Calculations on Pd3Ni3GeSi5 [P4mm] with HSE yield a ΔEf of -0.48 eV per atom.